First-principles data

formula	symmetry	method	result
CaGaAl	P-6m2	r²SCAN	volume of the unit cell 68.34 Å³; number of formula units Z 1
Sr₂ZrRuO₆	C2/m	GGA-PBE	unit-cell volume (Z = 2) 265.2 Å³
Th₃Si₂	P4/mbm	GGA-PBEsol	volume of the conventional unit cell 247.1 Å³; number of atoms in the cell 10
CsAlO₂ (cesium aluminate)	Fd-3m	PET-OMat-S (machine-learned potential)	unit cell volume 552.5 Å³; number of atoms in the cell 32